Calculated properties

compound & theory & d_min (film–substrate) [angstrom] & interfacial dipole [eV] \\
\hline
P4/mmm TiAlN2(001) [rock salt (100)] on R-3m AgScO2(01-12) & r2SCAN+rVV10 & 1.81 & -1.69 \\
I-43d Cu15Si4(100) on I41/amd Mg2NF(001) & r2SCAN+rVV10 & 1.84 & 2.19 \\
Fm-3m Au(111) on Fm-3m ThO2(111) & r2SCAN+rVV10 & 2.32 & 1.12 \\
body-centered cubic Li(110)/hexagonal AlN(11-20) junction, fit 2 & r2SCAN+rVV10 & 1.92 & -0.423 \\